[PBEsol+D3(BJ)] Ba2SnPbO6 in No. 12: volume of the unit cell (Z = 2) = 297.8 Å³
[PET-OMAD-S+D3(BJ) (machine-learned potential)] zinc tin nitride in No. 156: volume of the unit cell = 52.93 Å³, number of formula units Z = 1, volume per atom = 13.23 Å³
[r²SCAN] Cu5Au2Ge in No. 139: volume of the unit cell (16 atoms) = 215.5 Å³, volume per atom = 13.47 Å³
[PBE] Hg2ZnSTe2 in No. 156: volume of the unit cell = 186.7 Å³, number of formula units Z = 1
[PBEsol] RuRhAgAl in No. 216: volume of the unit cell (Z = 4) = 227.6 Å³, volume per atom = 14.22 Å³
[MACE-MPA-0+D3(BJ) (machine-learned potential)] smithsonite (ZnCO3) in R-3c: volume of the unit cell (hexagonal axes, 30 atoms) = 290.0 Å³
[r²SCAN] Bi2PdO5 in No. 62: volume of the unit cell (32 atoms) = 476.8 Å³
[PET-OMat-S (machine-learned potential)] TaMo3Pt2Co2 in No. 42: volume of the unit cell = 464.2 Å³, number of atoms in the cell = 32